We ran r2SCAN meta-GGA on CaMg2As2 (calcium magnesium arsenide) (space group P-3m1, no. 164) and found that its electron DOS mass is 1.62 m0, its hole density-of-states effective mass is 0.56 m0, its closest approach in energy of the next band to the lowest conduction band in the vicinity of the CBM is 1.09 eV, its minimum directional electron effective mass is 0.29 m0, its electron effective mass in the heaviest direction is 2.35 m0 and its energy of the lowest opposite-spin conduction state above the conduction band minimum is 0.00 eV.
We ran r²SCAN+rVV10, without spin-orbit coupling, at 300 K on CaGa2Si2As2 (space group R-3m) and found that its electron DOS mass is 1.51 m0 and its hole density-of-states effective mass is 0.21 m0.
When RbCuZrTe3 (rubidium copper zirconium telluride) (space group P21/m, no. 11) is calculated with r²SCAN+rVV10, the electron DOS mass is 1.40 m0, the hole density-of-states effective mass is 0.93 m0, the closest approach in energy of the next band to the lowest conduction band in the vicinity of the CBM is 0.09 eV, the minimum directional electron effective mass is 0.24 m0, the electron effective mass in the heaviest direction is 6.05 m0 and the energy of the lowest opposite-spin conduction state above the conduction band minimum is 0.00 eV.